formula & symmetry & system & experimental value & functional & remark & result \\
\hline
NaVF4 & P21/c & - & - & r²SCAN+U & - & energy above hull 0.0 meV/atom; density 3.24 g/cm³ \\
orthorhombic BiCuS₃Sr & Cmcm & - & - & r²SCAN & - & gap slope with pressure 70.5 meV/GPa; computed gap slope with log volume -3.88 eV; computed least direct gap slope with log volume -3.79 eV; hydrostatic bulk modulus 55.0 GPa \\
orthorhombic MnNi₅ & Cmmm & - & - & OFR2 & - & formation energy -0.09 eV/atom \\
tetragonal CuF₁₂Hg₃Rb₄ & I4/mmm & - & - & r²SCAN+U & - & sizes of spin moments (with spin-orbit coupling, Cu) 0.79 μB; net spin moment (with spin-orbit coupling) 1.00 μB per formula unit \\
orthorhombic Ba₂GaInO₅ & Imma & lanthanum incorporated on the barium sublattice & - & HSE & further charges may be stable & transition level above valence band (+1/0) 2.89 eV; transition level below conduction band (+1/0) 0.01 eV \\
hexagonal CuInZr & P6₃mc & - & - & r²SCAN & - & reflectance (450 nm) 49 %; reflectance (550 nm) 49 %; reflectance (633 nm) 48 %; reflectance (650 nm) 49 % \\
tetragonal Au₆CaSn₂ & P4/mmm & - & - & r²SCAN & - & mean Bader basin volume (Ca) 16.2 Å³; mean Bader basin volume (Au) 21.8 Å³; mean Bader basin volume (Sn) 23.8 Å³ \\
Ag2InScO4 & P-3m1 & - & - & GGA-PBEsol & doubtful & hole mass (harmonic mean over directions) 0.692 m_e \\
monoclinic C₅H₇N₃O₂S & P2₁/c & - & - & r²SCAN+rVV10 & - & field gradient Vzz (S) 22.5 ×10²¹ V/m²; field gradient's asymmetry (S) 0.35; quadrupole coupling size (S) 37.7 MHz; highest NQR line (S) 19.2 MHz \\
Ni4Pt3Zn & Pmma & - & - & r²SCAN & - & states at Fermi level with spin-orbit coupling 0.78 per eV per atom; cohesive energy with spin-orbit coupling 4.57 eV/atom \\
Mn3Cr2Ge3O12 & Ia-3d & - & - & r²SCAN+U & - & elastic constant (C11) 251 GPa; elastic constant (C12) 100 GPa; elastic constant (C44) 63.2 GPa \\
hexagonal BaGa₂Ir & P6₃/mmc & - & - & SevenNet-0 (machine-learned potential) & - & elastic Debye temperature 141.1 K \\
Sr2CaSnSe4 & P2/m & holes & - & HSE06 with spin–orbit coupling & - & highest power factor over relaxation time (300 K) 8.8 ×10¹⁰ W/(m K² s); highest power factor over relaxation time (600 K) 23 ×10¹⁰ W/(m K² s); highest power factor over relaxation time (900 K) 32 ×10¹⁰ W/(m K² s) \\
monoclinic F₇K₃N₂O₆Sb₂ & C2/m & electrons & - & HSE06 with spin–orbit coupling & - & Seebeck coefficient at 300 K (doping 1e+18 per cm³) -700 μV/K; Seebeck coefficient at 300 K (doping 1e+19 per cm³) -502 μV/K; Seebeck coefficient at 300 K (doping 1e+20 per cm³) -301 μV/K; Seebeck coefficient at 300 K (doping 1e+21 per cm³) -87 μV/K \\
hexagonal MoSeTe₃W & P6̄m2 & - & - & r²SCAN shifted to the HSE06 gap with spin–orbit coupling & - & refractive index at long wavelengths 3.83; electronic permittivity 14.7; refractive index at 589 nm 4.32; birefringence at long wavelengths 0.811; birefringence at 589 nm 0.820; onset of direct absorption at 1 per μm 1.18 eV \\
PbFe3O(PO4)3 & P21/m & - & - & HSE & - & sizes of the largest moments within atomic spheres (Fe) 4.07 μB; sizes of the largest moments within atomic spheres (O) 0.13 μB \\
hexagonal LiMo₂O₈Tl₃ & P6₃mc & - & - & r²SCAN & - & elastic constant (C11) 61.5 GPa; elastic constant (C12) 33.6 GPa; elastic constant (C13) 23.1 GPa; elastic constant (C33) 46.1 GPa; elastic constant (C44) 4.7 GPa \\
orthorhombic B₃Nb₂(131) slab & Cmcm & - & - & r²SCAN & - & adsorption energy of H by r2SCAN -0.59 eV; adsorption energy of Cl by r2SCAN -1.73 eV; adsorption energy of H less that of Cl by r2SCAN 1.14 eV \\
chalcopyrite InAlAs2 & I-42d & - & - & r²SCAN+rVV10 & - & thermal pressure at 300 K (a) 1.0 MPa/K; thermal pressure at 300 K (b) 1.0 MPa/K; thermal pressure at 300 K (c) 0.95 MPa/K \\
trigonal As₂Cu₂Sc & P3̄m1 & - & - & r²SCAN & - & mean Bader basin volume (Sc) 11.1 Å³; mean Bader basin volume (Cu) 13.6 Å³; mean Bader basin volume (As) 23.6 Å³ \\
orthorhombic CsO₅PV & P2₁2₁2₁ & - & - & r²SCAN+U & without LO-TO splitting & highest zone-center phonon frequency 1165 cm-1 \\
trigonal Nb₂Ta₄W₃ & P3̄m1 & - & - & r²SCAN & - & density 15.71 g/cm³; energy above competing phases 16 meV/atom; cohesive energy 7.68 eV/atom; states at Fermi level 0.93 per eV per atom \\
film of BaF₂(111) on GdNbO₄(010) & - & - & - & r²SCAN+rVV10 & - & work of separation 0.751 J/m²; shortest distance across 2.22 Å; interface dipole -1.16 eV \\
monoclinic Ra₄S₃Se₃Sr₂ & C2 & - & - & GGA-PBEsol & - & mean electronic relative permittivity 5.149; long-wavelength refractive index (mean over directions) 2.269 \\
tetragonal CaIr₂Si₂Sr & P4mm & - & - & r²SCAN & - & interband ε2 (3 eV) 7.2; interband ε2 (5 eV) 5.6 \\
Y₂Mo₀.₅Mn₁.₅O₇ & Fd3̄m & random alloy & - & r²SCAN+U & - & mean sizes of spin moments in atomic spheres (Mn) 2.98 μB; mean sizes of spin moments in atomic spheres (Mo) 0.55 μB \\
Hf3S2Se2Te2 & C2 & sheet, 2 layers & - & rev-vdW-DF2 & doubtful: the gap is so narrow that the bands may be inverted & hole mass (harmonic mean over directions) 0.184 m_e \\
ScV(PO4)2 & C2/m & - & - & r²SCAN+U & - & isochoric specific heat at 298 K 0.672 J/(g K) \\
tetragonal Pt₅RhY₈ & I4̄ & - & - & r²SCAN & - & bulk modulus 88 GPa \\
NaLiAl4Si2O10(OH)2 & C2 & - & NaLiAl4Si2O10(OH)2 (ephesite): density 2.984 g/cm³ & r²SCAN & - & energy above hull 0.0 meV/atom; cohesive energy 5.79 eV/atom; density 2.96 g/cm³ \\
horváthite-(Y) (CF₂NaO₃Y) & - & - & - & r²SCAN & - & bulk over shear modulus 2.54; longitudinal sound speed 5.79 km/s; transverse sound speed 2.94 km/s; mean sound speed 3.30 km/s; Debye temperature 422 K; minimum lattice thermal conductivity 1.2 W/(m K) \\
wurtzite zinc monoxide & - & gallium incorporated on the zinc sublattice paired with silicon incorporated on the zinc sublattice & - & PBE0 & - & binding energy (positive if they attract) (Ga_Zn(+1) + Si_Zn(+2) → Ga_Zn–Si_Zn(+3)) -1.10 eV \\